rhombohedral Pb₂Sc₃ [R3̄m] by DFT (r2SCAN) -> lowest optical-branch frequency at the BZ center (negative for an imaginary mode) 19.15 cm⁻¹
monoclinic Mo₂TiZrSi₄ [Pm] by PET-MAD-S 1.6 (machine-learned potential) (remark: doubtful: it relaxed to a cell whose proportions differ from the given one's by over 8%) -> lowest optical-branch frequency at the BZ center (negative for an imaginary mode) 159.1 cm⁻¹
monoclinic Ti₂NiHfSi₄ [Pm] by PET-OMat-S (machine-learned potential) -> lowest optical-branch frequency at the BZ center (negative for an imaginary mode) 93.53 cm⁻¹
tetragonal Ag₄Rb₃KSe₄ [I4mm], [001], [110] shear strain component = +3.6% by DFT (PBEsol) -> lowest optical-branch frequency at the BZ center (negative for an imaginary mode) 30.65 cm⁻¹
orthorhombic gadolinium scandate, uniaxial strain ε = +1% along [100] by DFT (r2SCAN) -> lowest optical-branch frequency at the BZ center (negative for an imaginary mode) 83.20 cm⁻¹
tetragonal CoMgGe [P4/nmm], biaxially strained by +1.5% in the (001) plane by optPBE-vdW -> lowest optical-branch frequency at the BZ center (negative for an imaginary mode) 132.3 cm⁻¹
tetragonal Zn₄Cu₆VTa [I4/mmm], [110], [001] shear strain component = +1.2% by PET-OMAD-S (machine-learned potential) -> lowest optical-branch frequency at the BZ center (negative for an imaginary mode) 86.54 cm⁻¹
normal spinel magnesium aluminate, uniaxial strain ε = +2% along [110] by DFT (PBEsol) -> lowest optical-branch frequency at the BZ center (negative for an imaginary mode) 248.0 cm⁻¹, ⟨ε∞⟩ 3.126, direction-averaged n(0) 1.768; vs experiment: unstrained MgAl2O4 (Fd-3m): electronic permittivity 3 (from n squared); unstrained MgAl2O4 (spinel, Fd-3m): refractive index 1.71 (single crystal, at 589 nm, refractometer)
VAg2 [Cmcm] by hybrid DFT (HSE06) (remark: not the ground state; doubtful: the cell isn't fully relaxed) -> lowest optical-branch frequency at the BZ center (negative for an imaginary mode) 48.12 cm⁻¹
orthorhombic SnSrBaGe [Amm2] by DFT (PBEsol) -> lowest optical-branch frequency at the BZ center (negative for an imaginary mode) 65.60 cm⁻¹, electron-phonon mass enhancement parameter λ 0.234, electron MFP at 300 K 8.198 nm
rhombohedral Co₃Mn [R3̄m] by DFT (PBEsol) (remark: doubtful) -> lowest optical-branch frequency at the BZ center (negative for an imaginary mode) 126.1 cm⁻¹
tetragonal Al₂SrTe₄ [I422], biaxially strained by -1.5% in the (001) plane by DFT (r2SCAN) -> lowest optical-branch frequency at the BZ center (negative for an imaginary mode) 41.13 cm⁻¹, ⟨ε∞⟩ 6.583, direction-averaged n(0) 2.566